First-principles data

* tetragonal intermetallic Y2PdCu3Al4 [#115]: DFT-r2SCAN energy above hull (E_hull) 47 meV per atom, cohesive energy per atom 4.40 eV/atom, total density of states (TDOS) at E_F 0.47 per eV per atom, unenhanced Sommerfeld coefficient γ 11.1 mJ/(mol K²), mass per unit volume 5.57 g/cc
* Y2Pd9Sb [P4/mmm]: DFT-r2SCAN energy above hull (E_hull) 12 meV per atom, cohesive energy per atom 4.69 eV/atom, total density of states (TDOS) at E_F 0.17 per eV per atom, unenhanced Sommerfeld coefficient γ 4.9 mJ/(mol K²), mass per unit volume 10.33 g/cc, formation energy with SOC -0.713 eV/atom
* monoclinic Fe2Sc2CP2 [#12]: DFT-r2SCAN energy above hull (E_hull) 137 meV per atom, cohesive energy per atom 5.37 eV/atom, total density of states (TDOS) at E_F 0.48 per eV per atom, unenhanced Sommerfeld coefficient γ 7.91 mJ/(mol K²), mass per unit volume 4.99 g/cc
* monoclinic intermetallic Ti3NbMn [#12]: DFT-r2SCAN energy above hull (E_hull) 42 meV per atom, cohesive energy per atom 4.75 eV/atom, total density of states (TDOS) at E_F 1.00 per eV per atom, unenhanced Sommerfeld coefficient γ 11.80 mJ/(mol K²), mass per unit volume 6.14 g/cc
* orthorhombic intermetallic Pd2Pt3In [#70]: DFT-r2SCAN energy above hull (E_hull) 0.0 meV per atom, cohesive energy per atom 4.95 eV/atom, total density of states (TDOS) at E_F 0.71 per eV per atom, unenhanced Sommerfeld coefficient γ 10.02 mJ/(mol K²), mass per unit volume 16.05 g/cc, formation energy with SOC -0.329 eV/atom
* hexagonal intermetallic Mg2IrGa3 [#194]: DFT-r2SCAN energy above hull (E_hull) 13 meV per atom, cohesive energy per atom 3.59 eV/atom, total density of states (TDOS) at E_F 0.34 per eV per atom, unenhanced Sommerfeld coefficient γ 4.74 mJ/(mol K²), mass per unit volume 7.62 g/cc, formation energy with SOC -0.408 eV/atom
* trigonal europium magnesium arsenide EuMg2As2 [#164]: DFT-r2SCAN energy above hull (E_hull) 0.0 meV per atom, cohesive energy per atom 3.42 eV/atom, total density of states (TDOS) at E_F 0.09 per eV per atom, unenhanced Sommerfeld coefficient γ 1.05 mJ/(mol K²), mass per unit volume 4.80 g/cc
* Mg2Pd2Al3 [C2/m]: DFT-r2SCAN energy above hull (E_hull) 0.0 meV per atom, cohesive energy per atom 3.80 eV/atom, total density of states (TDOS) at E_F 0.26 per eV per atom, unenhanced Sommerfeld coefficient γ 4.27 mJ/(mol K²), mass per unit volume 4.75 g/cc